DFT results

Rb2O2 (space group Immm, No. 71) was studied in r2SCAN meta-GGA, where its ε_inf equals 2.57, its ionic dielectric constant equals 3.04, its refr. index equals 1.60, its optical anisotropy Δn equals 0.076, its reflectance in the transparent region below the gap equals 0.054 and its clamped-ion polarisability equals 7.24 Å³ per formula unit.